Compound; Symmetry; Theory; Remark; Result
molybdenum osmium germanide (Mo6OsGe); Pm-3; r²SCAN; -; volume of the unit cell (8 atoms) 121.8 Å³
TeSe11; C2; PET-OMAD-S+D3(BJ) (machine-learned potential); doubtful: it relaxed to a cell whose proportions differ from the given one's by over 8%; volume of the unit cell (Z = 2) 551.5 Å³
Cd5Zr2Se4Cl10; P2; r2SCAN+rVV10; -; "volume of the unit cell 1162 Å³; number of formula units Z 2"
Lu5Si6O17I5; Fmmm; r2SCAN+rVV10; -; "volume of the unit cell 4929 Å³; number of formula units Z 8"